First-principles data

1. MnCoAl (P-3m1): r2SCAN unit cell volume 74.46 Å³, number of formula units Z 2
2. BaPbF6 (C2/m): r2SCAN+rVV10 unit-cell volume (32 atoms) 456.0 Å³